Calculated properties

r²SCAN predicts that Cd1 Pb1 Se1 Te1 (No. 156) has a volume of the conventional unit cell of 146.3 Å³ and a number of formula units Z of 1.

rMS-RPBEl predicts that Ag2 Ti1 (No. 191) has a volume of the conventional unit cell of 51.00 Å³, a number of atoms in the cell of 3 and a volume per atom of 17.00 Å³.

r²SCAN gives RhAuBi2 (P-3m1) a volume of the conventional unit cell of 93.80 Å³ and a number of formula units Z of 1.

r²SCAN+rVV10 predicts that Bi1 Ir1 O6 Sc1 (No. 188) has a volume of the conventional unit cell (Z = 2) of 236.9 Å³.

r²SCAN gives NiTi2Te4 (C2/m) a volume of the conventional unit cell of 322.0 Å³ and a number of atoms in the cell of 14.

r²SCAN gives LaNiCuGa (R3m) a volume of the conventional unit cell (hexagonal axes) of 227.1 Å³ and a number of atoms in the cell of 12.

MACE-MPA-0 (machine-learned potential) predicts that Al2 As1 In2 Sb3 (No. 35) has a volume of the conventional unit cell of 497.8 Å³ and a number of formula units Z of 2.

GGA-PBEsol gives Cu2HgGeTe3Se (Cm) a volume of the conventional unit cell (16 atoms) of 425.6 Å³.

vdW-DF-C09 predicts that Ge1 Sc2 Zn3 (No. 69) has a volume of the conventional unit cell of 799.0 Å³ and a number of formula units Z of 8.

r²SCAN predicts that Ca1 Mg6 Y2 (No. 191) has a volume of the conventional unit cell of 244.7 Å³ and a number of atoms in the cell of 9.

HISS gives In5 P1 Sb4 (No. 160) a volume of the conventional unit cell (hexagonal axes) of 973.2 Å³ and a number of formula units Z of 3.

r²SCAN gives ScCo4B (P6/mmm) a volume of the conventional unit cell (Z = 2) of 139.2 Å³ and a volume per atom of 11.60 Å³.

DFT-LDA predicts that ordered WSe0.25Te1.75 (No. 156) has a volume of the conventional unit cell of 284.0 Å³ and a number of atoms in the cell of 12.

MACE-MPA-0 (machine-learned potential) predicts that Cu2 Ni1 P4 Pt1 Sr4 (No. 44) has a volume of the conventional unit cell of 505.9 Å³, a number of atoms in the cell of 24 and a volume per atom of 21.08 Å³.

r²SCAN+rVV10 predicts that sulvanite-type copper vanadium telluride (No. 215) has a volume of the conventional unit cell of 199.8 Å³, a number of formula units Z of 1 and a volume per atom of 24.97 Å³.

GGA-PBEsol gives Rb1 Sm1 Te2 (No. 166) a volume of the conventional unit cell (hexagonal axes, 12 atoms) of 455.9 Å³.